First-principles data

Within self-consistent phonons (a learned potential corrected by r2SCAN, on DFT's structure as the potential relaxed it when warm), Sr2LaP2H (P-3m1) (temperature: 300) is found to have a vibrational entropy at 300 K by SCPH in a potential corrected to r2SCAN of 191.4 J/(mol K) and a SCPH stabilisation temperature with a machine-learned force field corrected to the r2SCAN level of 0.0 K. Experiment gives KOH(H2O)2 (phase not stated) a standard entropy of 151 J/(mol K). KOH·2H2O (No. 107) was studied in r2SCAN+rVV10, harmonic, where its edge wavenumber ratio ν_high/ν_low for the first gap in the r2SCAN lattice vibration spectrum (1 in the absence of a gap) equals 1.32, its zero-point energy (r2SCAN) equals 195.3 meV per atom, its r2SCAN vibrational entropy at 298 K equals 150.3 J/(mol K) and its lattice specific heat at 298 K in the harmonic approximation (r2SCAN) equals 113.4 J/(mol K). RhAl3 (Pm-3m) was studied in PET-OMAD-S (machine-learned potential), where its lowest optical-branch frequency at the BZ center (negative for an imaginary mode) equals 130.5 cm⁻¹, its mean linear thermal expansivity at 300 K equals 14.19 10⁻⁶/K, its Gruneisen gamma at 300 K equals 2.218, its isobaric heat capacity at 300 K equals 92.24 J/(mol K) and its absolute entropy at 298.15 K equals 113.52 J/(mol K). Al3PSb2 (No. 119) was studied in DFT (PBEsol), where its lowest optical-branch frequency at the BZ center (negative for an imaginary mode) equals 57.46 cm⁻¹, its mean linear thermal expansivity at 300 K equals 3.705 10⁻⁶/K, its Gruneisen gamma at 300 K equals 0.487, its isobaric heat capacity at 300 K equals 133.68 J/(mol K) and its absolute entropy at 298.15 K equals 177.42 J/(mol K). TaMo2 (No. 139) was studied in PET-OMAD-S (machine-learned potential), where its lowest optical-branch frequency at the BZ center (negative for an imaginary mode) equals 160.7 cm⁻¹, its mean linear thermal expansivity at 300 K equals 5.277 10⁻⁶/K, its in-plane (⊥ c) coefficient of linear thermal expansion at 300 K equals 4.982 10⁻⁶/K, its c-axis coefficient of thermal expansion (CTE) at 300 K equals 5.867 10⁻⁶/K, its Gruneisen gamma at 300 K equals 1.531 and its isobaric heat capacity at 300 K equals 70.68 J/(mol K). antiperovskite Lu3InN (Pm-3m) was studied in PET-OMAD-S (machine-learned potential), where its lowest optical-branch frequency at the BZ center (negative for an imaginary mode) equals 96.20 cm⁻¹, its mean linear thermal expansivity at 300 K equals 9.370 10⁻⁶/K, its Gruneisen gamma at 300 K equals 1.410, its isobaric heat capacity at 300 K equals 116.75 J/(mol K) and its absolute entropy at 298.15 K equals 186.70 J/(mol K). Within a learned potential, harmonic, at constant volume, on a structure that the potential relaxed and DFT didn't, Li2IrPd (R-3m) is found to have a MLIP harmonic C_V(298 K) of 86.4 J/(mol K). Experimentally, ScN (Fm-3m) has a linear thermal expansion coefficient of 8.4 10⁻⁶/K (face-centred cubic, 293 to 1343 K), a heat capacity of 37 J/(mol K) and a standard entropy of 30 J/(mol K). rock-salt ScN (Fm-3m) was studied in DFT (PBEsol), where its mean linear thermal expansivity at 300 K equals 7.644 10⁻⁶/K, its Gruneisen gamma at 300 K equals 1.756, its isobaric heat capacity at 300 K equals 38.04 J/(mol K) and its absolute entropy at 298.15 K equals 29.68 J/(mol K). Rb2LuSi4O10F (P21/m) was studied in r2SCAN, quasi-harmonic to first order, at constant pressure, with the electrons' part, if any, where its C_p(300 K) from r2SCAN equals 311 J/(mol K). KAgF4 (No. 140) was studied in DFT (PBEsol), where its lowest optical-branch frequency at the BZ center (negative for an imaginary mode) equals 28.40 cm⁻¹, its mean linear thermal expansivity at 300 K equals 35.33 10⁻⁶/K, its Gruneisen gamma at 300 K equals 1.201, its isobaric heat capacity at 300 K equals 135.00 J/(mol K) and its absolute entropy at 298.15 K equals 190.32 J/(mol K). As measured, BeTe (F-43m) has a linear thermal expansion coefficient of 7.66 10⁻⁶/K (zinc blende, 300 K). B3 BeTe was studied in PET-OMAD-S (machine-learned potential), where its mean linear thermal expansivity at 300 K equals 7.026 10⁻⁶/K, its Gruneisen gamma at 300 K equals 0.799, its isobaric heat capacity at 300 K equals 41.26 J/(mol K) and its absolute entropy at 298.15 K equals 53.10 J/(mol K). Within PBEsol, quasi-harmonic to first order, at constant pressure, with the electrons' part, if any, NaMgTlPb (No. 216) is found to have an isobaric heat capacity C_p at 300 K (PBEsol) of 102.8 J/(mol K).